LaAsS3 (Pna21) by r2SCAN → total-energy difference E(nonpolar reference) − E(polar) 65.7 meV per atom